First-principles data

Q: What does DFT-PBEsol give for HfBeSi in #194?
A: The S(298.15 K) is 62.28 J/(mol K).